First-principles data

[r2SCAN] CaB₄ (calcium boride) (#127), (1 0 0) face, outermost layer Ca, subsurface B: specific surface energy = 2.1 J/m2
[r2SCAN] CoB (cobalt boride) (#62), at 300 K: frequency below which phonons contribute 50% of κ_L = 150 1/cm, frequency below which phonons contribute 90% of κ_L = 254 1/cm
[LDA] ZrTe (P-6m2) (remark: without LO-TO splitting): maximum zone-center phonon frequency (no LO-TO splitting) = 212 1/cm
[r2SCAN] Ba₃Si₆O₉N₄ (#143): high-frequency dielectric constant = 3.12, lattice contribution to the static dielectric constant = 5.67, index of refraction = 1.77, optical anisotropy Δn = 0.020, reflectance in the transparent region below the gap = 0.077, electronic polarizability volume = 30.7 Å³ per formula unit
[r2SCAN+U] Fr₂WF₆ (francium tungsten fluoride) (#139): electron density-of-states effective mass = 8.7 m_e, effective density of states for electrons at T = 300 K = 6.4e+20 cm^-3, gap to the next-higher conduction band in the same spin channel = 1.45 eV, separation between the spin-up and spin-down conduction band minima = 1.01 eV, DOS effective mass m*_DOS (holes) = 30 m_e, valence band effective density of states N_v at 300 K = 4.1e+21 cm^-3
[r2SCAN+rVV10] Ag₂IrF₈ (silver iridium fluoride) (#12): modulus of rigidity (G) = 9.3 GPa, tensile modulus = 25.7 GPa, Poisson's coefficient ν = 0.39, ρ = 6.04 g cm⁻³, bulk modulus under hydrostatic loading = 34.1 GPa, A_U = 28
[r2SCAN] LaPtZn₂Al intermetallic (#44): lanthanum 5d occupation number per atom = 2.3, E_F-referenced center of mass of the occupied La 5d partial DOS = -2.43 eV, lanthanum 4f occupation number per atom = 0.2, E_F-referenced center of mass of the occupied La 4f partial DOS = -1.74 eV, platinum 5d occupation number per atom = 9.1, E_F-referenced center of mass of the occupied Pt 5d partial DOS = -3.58 eV
[r2SCAN+U] In₂CrF₈ (indium chromium fluoride) (#12): Curie temperature (Tc) = 5.9 K, mean-field ordering temperature = 7.7 K, Weiss constant θ = 7.7 K, spin-wave bandwidth = 1.9 meV, spin wave stiffness D = 5.5 meV Å², A_exch = 0.06 pJ/m
[r2SCAN+rVV10] SrIrSb₂ (strontium iridium antimonide) (#71): volume = 25 Å^3/atom
[r2SCAN] ordered Sr₀.₇₅Ca₀.₂₅Sn₄ (#44): volume = 29 Å^3/atom
[r2SCAN] PdP₂O₇ (#14), at 600 K: phonon thermal conductivity (κ_ph) = 3.3 W m-1 K-1, lattice contribution to thermal conductivity in the isotopically pure limit = 3.3 W m-1 K-1, lattice thermal conductivity at a grain size of 100 nm = 2.6 W m-1 K-1, thermal diffusivity of the lattice = 1.1 mm²/s, C_V = 2.93 MJ/(m³ K), heat-capacity-weighted anharmonic phonon linewidth as a percentage of frequency = 3.1
[HISS] CaMg₂Cu₄ intermetallic (#140), (1 0 1) face, 11.1 Å film (remark: doubtful: it includes the strain energy of another functional's geometry): specific surface energy = 1.0 J/m2